Simulation summary

1. Sr4AuN2 (Cmcm): r²SCAN+rVV10 volume of the unit cell (28 atoms) 681.2 Å³
2. MgZnLa2In2 (Cmcm): r²SCAN+SOC unit cell volume (24 atoms) 666.3 Å³
3. ScIr3B2 (P6/mmm): DFT (PBEsol) unit-cell volume (Z = 1) 76.23 Å³
4. Ca₂TiSnO₆ (P4/mmm, No. 123): DFT (PBE) cell volume (Z = 1) 125.9 Å³, volume per atom 12.59 Å³
5. Nb₂MoAu₂ (I4/mmm, No. 139): DFT (r2SCAN) unit cell volume 171.4 Å³, number of formula units Z 2
6. B₂AlN₃ (I4̄m2, No. 119): DFT (r2SCAN) cell volume V (Z = 2) 87.53 Å³
7. Ag3SeF2 (Immm): SevenNet-0 (machine-learned potential) (remark: doubtful: it relaxed to a cell whose proportions differ from the given one's by over 8%) unit cell volume (12 atoms) 207.9 Å³
8. NaTiOF₃ (Cmc2₁, No. 36): r²SCANh volume of the conventional unit cell (24 atoms) 317.0 Å³
9. BaCdSbF (P4/nmm, No. 129): SevenNet-0 (machine-learned potential) unit cell volume (Z = 2) 213.0 Å³, volume per atom 26.63 Å³
10. Pd₂Co₃In₃ (P6̄2m, No. 189): DFT (r2SCAN) unit cell volume 133.9 Å³, number of formula units Z 1, volume per atom 16.73 Å³
11. HfSiO4 (F-43m): SevenNet-l3i5+D3(BJ) (machine-learned potential) volume of the conventional unit cell 557.9 Å³, number of atoms in the cell 24
12. Na₂Ba₂ZrO₅ (P4/mmm, No. 123): DFT (r2SCAN) conventional cell volume (Z = 1) 163.1 Å³, volume per atom 16.31 Å³
13. MoPt2-type VPt2 (Immm): DFT (r2SCAN) unit-cell volume 86.66 Å³, number of atoms in the cell 6
14. Bi₂Te₂S (C2/m, No. 12): SCAN+rVV10 unit cell volume 315.1 Å³, number of formula units Z 2
15. PtS (P42/mmc): GFN1-xTB (tight binding) (remark: doubtful: it relaxed to a cell whose proportions differ from the given one's by over 8%) unit cell volume 74.54 Å³, number of atoms in the cell 4
16. defect chalcopyrite HgGa2Te4 (I-4): MACE-MPA-0 (machine-learned potential) unit cell volume (14 atoms) 472.5 Å³, volume per atom 33.75 Å³
17. ZnScInSe₄ (C2/c, No. 15): r²SCAN+rVV10 cell volume V 1410 Å³, number of atoms in the cell 56
18. Pd₂CuAl (Fm3̄m, No. 225): DFT (r2SCAN) volume of the unit cell 217.3 Å³, number of atoms in the cell 16, volume per atom 13.58 Å³
19. HfZn3 (Pm-3m): PET-OMAD-S (machine-learned potential) volume of the unit cell 63.40 Å³, number of atoms in the cell 4
20. Pb2SSe (R-3m): PET-OMat-S (machine-learned potential) volume of the unit cell (hexagonal axes) 342.2 Å³, number of atoms in the cell 12
21. InSb (Pmmn, No. 59): PET-OMat-S (machine-learned potential) cell volume V (Z = 2) 113.4 Å³
22. Cs3Pd2P4 (Amm2): DFT (r2SCAN) unit cell volume 650.0 Å³, number of formula units Z 2
23. RbNp₂Br₇ (Cmmm, No. 65): r²SCAN+rVV10 conventional cell volume 1446 Å³, number of atoms in the cell 40
24. ThIrGa (P6̄2m, No. 189): DFT (r2SCAN) volume of the unit cell (9 atoms) 185.0 Å³
25. PtCuZn₄ (C2/m, No. 12): DFT-LDA unit cell volume (Z = 2) 152.5 Å³, volume per atom 12.71 Å³
26. Sc4HfNi5 (P4/mmm): DFT (PBEsol) unit cell volume (Z = 1) 153.6 Å³
27. LiSbSiO₅ (Cc, No. 9): DFT (r2SCAN) unit cell volume (32 atoms) 370.6 Å³
28. Na₂CuF₄ (P2₁/c, No. 14): DFT (PBEsol) unit cell volume (14 atoms) 171.1 Å³
29. Hf₂PdAu (Fm3̄m, No. 225): DFT (r2SCAN) (remark: doubtful) unit cell volume 300.2 Å³, number of formula units Z 4
30. Ba₃Ag₃Cd₂GaGe₆ (F222, No. 22): DFT (PBEsol) unit cell volume (60 atoms) 1366 Å³, volume per atom 22.76 Å³
31. Eu₂H₃F (P3̄m1, No. 164): hybrid DFT (HSE06) conventional cell volume 80.95 Å³, number of formula units Z 1
32. Hg₃TeO₆ (Ia3̄, No. 206): DFT (r2SCAN) conventional cell volume 2506 Å³, number of formula units Z 16